Simulation summary

- C8H2Cl2O4Zn in P21/c: r2SCAN+rVV10 strain ε of the layer when freed from the bulk 0.0 %, interlayer distance in the bulk crystal 16.71 Å, minimum interlayer atom–atom distance 3.43 Å
- Sr2MgPt in R3m: r2SCAN+rVV10 strain ε of the layer when freed from the bulk 0.4 %, interlayer distance in the bulk crystal 7.83 Å, minimum interlayer atom–atom distance 4.49 Å